DFT results

When K2HgCoO4 (space group C2) is calculated with r2SCAN+U, the largest atomic magnetic moment is 2.92 μ_B, the net magnetization is 0.00 T and the energetic preference for ferromagnetism over the lowest-lying alternative ordering is -3 meV per magnetic atom. When CaBeGe (space group P-6m2) is calculated with r²SCAN, the magnetic moment per atom is 0.00 μB per atom. When Cs2K3Zn5As5 (space group Cm) is calculated with r2SCAN+rVV10, the volumetric mass density is 4.36 g/cm^3, the decomposition energy ΔE_d (compound minus competing phases) is 12 meV atom⁻¹ and the cohesion energy is 2.44 eV/atom. In the lab, TiNa2O3 (phase not stated) shows a density of 3.19 g/cm³. When TiNa2O3 (space group C2/m, No. 12) is calculated with HSE06, the calculated E_g^dir is 4.97 eV and the volumetric mass density is 3.54 g/cm^3. When Ca2Y3Au4 (space group I4/mmm) is calculated with r2SCAN+rVV10, the magnetic moment per atom is 0.00 μB per atom. When Ba4OBr6 (space group P63mc, No. 186) is calculated with r2SCAN+rVV10, the E_f is -2.68 eV/atom. We ran HSE06 on Li3Lu3Te2O12 (space group P1) and found that its calculated VBM–CBM gap is 5.57 eV. We ran PBE on AlLuN2 (space group I41/amd, No. 141) and found that its direction-averaged hole mass m_h (harmonic mean) is 0.400 m0. We ran r2SCAN+rVV10 on NbTeI (space group R3m, No. 160) and found that its mean atomic volume is 27.9 Å^3/atom. We ran HSE06 on LiZn2InS4 (space group I-42m) and found that its magnetic moment per atom is 0.00 μB per atom. We ran r²SCAN on Sn2PbBa (space group R-3m, No. 166) and found that its E_f is -0.49 eV/atom. When zinc-blende beryllium monosulfide is calculated with PBE, the mean atomic volume is 14.5 Å^3/atom. When Be4TeS3 (space group P-43m) is calculated with AM05 (remark: doubtful: it includes the strain energy of another functional's geometry), the excess enthalpy over a mechanical mixture of F-43m BeTe and F-43m BeS is 83.99 meV atom⁻¹. We ran r2SCAN+U on Fe2Sr3O5 (space group Immm, No. 71) and found that its calculated E_g^dir is 1.81 eV. When Li4H (space group P-3m1, No. 164) is calculated with r2SCAN+rVV10, the mean atomic volume is 15.1 Å^3/atom. We ran HSE06 on a two-dimensional crystal of vanadium(IV) telluride (VTe2) and found that its calculated VBM–CBM gap is 0.64 eV. When Si(111) with mixed H/I/SH termination (1/3 ML each) under −2.5% strain is calculated with PBEsol (remark: counted from the hydrogen-terminated face), the change in surface stress (Δf) is -0.154 N/m. When Sc3K4SbS8 (space group C2/m, No. 12) is calculated with HSE06, the calculated VBM–CBM gap is 2.35 eV. We ran r²SCAN on elpasolite CeKCs2F6 and found that its magnetic moment per atom is 0.10 μB per atom. When Hf2Ni (space group I4/mcm) is calculated with r²SCAN, the minimum plasma frequency over all directions is 1.87 eV, the intraband plasma frequency maximised over crystal directions is 2.29 eV, the root mean square Fermi velocity is 2.22 10⁵ m/s, the resistivity × mean free path (ρλ) is 29.4 10⁻¹⁶ Ω m², the resistivity–mean free path product along the most favorable axis is 24.0 10⁻¹⁶ Ω m² and the ρ_0λ along the worst transport axis is 33.2 10⁻¹⁶ Ω m². When V2ScNiLiO8 (space group Cm, No. 8) is calculated with r2SCAN+U, the E_f is -2.54 eV/atom. We ran rev-vdW-DF2 on ZnCd2Te3 (space group R3m, No. 160) and found that its magnetic moment per atom is 0.00 μB per atom. When TiVTa2C2 (space group P3m1, No. 156) is calculated with MACE-MPA-0 (machine-learned potential), the elastic constant C44 is 40.87 GPa, the Poisson's ratio from the Hill-averaged bulk and shear moduli is 0.339, the longitudinal sound velocity v_l (polycrystalline) is 5.517 km/s, the polycrystalline transverse sound velocity is 2.720 km/s and the Debye temperature (elastic) is 387.1 K. We ran PBEsol+DMFT at 600 K on CuAg2F4 (space group Cmce, No. 64) (double counting: following, kelvin: 600) and found that its proportion of states on the magnetic ions at the poorer edge of the DMFT band gap, defined as 0 if the gap is absent or set by a broad band is 0.0 %. In experiments on AgAlS2 (I-42d), the band gap is 3.13 eV (chalcopyrite). We ran HSE06 on chalcopyrite AgAlS2 (space group I-42d) and found that its calculated VBM–CBM gap is 3.14 eV. We ran vdW-DF on a two-dimensional crystal of 3R-tungsten(IV) sulfide (3 layers) and found that its energy of cleavage is 0.36 J/m2. When Ta2WMo3P2 (space group Fmm2) is calculated with PBEsol, the mean atomic volume is 14.8 Å^3/atom. When RaPoO3 (space group R3c) is calculated with HSE06, the calculated VBM–CBM gap is 3.03 eV. When HfBr (space group R-3m, No. 166) is calculated with rev-vdW-DF2, the calculated VBM–CBM gap is 0.00 eV. We ran PBE0@PBE on NaNCO (space group R3m, No. 160) and found that its calculated E_g (direct) is 6.894 eV. When Al2YAsSe6 (space group P1, No. 1) is calculated with r2SCAN+rVV10, the static ε_r is 13.0. We ran PBEsol on Zn2STe (space group P-4m2) (+1.2% biaxial strain in the (001) plane) and found that its direction-averaged hole mass m_h (harmonic mean) is 0.229 m0, its Voigt–Reuss–Hill shear modulus is 27.55 GPa, its E_Hill is 71.59 GPa, its elastic constant C11 is 104.5 GPa and its elastic constant C12 is 28.19 GPa.